First-principles data

We ran r2SCAN+rVV10 on orthorhombic tetraindium tritelluride (In<sub>4</sub>Te<sub>3</sub>) (Pnnm) and found that its percent change in lattice parameter a per 1% change in volume is 0.32, its percent change in lattice parameter b per 1% change in volume is 0.60 and its Δc/c<sub>0</sub> in percent at a ΔV/V<sub>0</sub> of 1% is 0.09.